Calculated properties

Fe₄OF₇ (Cm); r2SCAN+U; mean atoms-in-molecules (AIM) charge on Fe 1.70 e; mean atoms-in-molecules (AIM) charge on O -1.21 e; mean atoms-in-molecules (AIM) charge on F -0.80 e
PaPSe (I4/mmm); r²SCAN; mean atoms-in-molecules (AIM) charge on Pa 1.94 e; mean atoms-in-molecules (AIM) charge on P -0.86 e; mean atoms-in-molecules (AIM) charge on Se -1.09 e
C11H5N3O4 (P-1); r2SCAN+rVV10; mean atoms-in-molecules (AIM) charge on C 0.42 e; mean atoms-in-molecules (AIM) charge on H 0.14 e; mean atoms-in-molecules (AIM) charge on O -0.80 e; mean atoms-in-molecules (AIM) charge on N -0.71 e
Tl2TaCl4F2 (C2/m); r2SCAN+rVV10; mean atoms-in-molecules (AIM) charge on Tl 0.79 e; mean atoms-in-molecules (AIM) charge on Ta 2.49 e; mean atoms-in-molecules (AIM) charge on Cl -0.66 e; mean atoms-in-molecules (AIM) charge on F -0.71 e